DFT results

| Formula | Symmetry | Method | Orbital magnetic moment of the most magnetic atom (r2SCAN) [Bohr magnetons] |
|---|---|---|---|
| FeCo2 | P-3m1 | r²SCAN with spin-orbit coupling in second variation | 0.043 |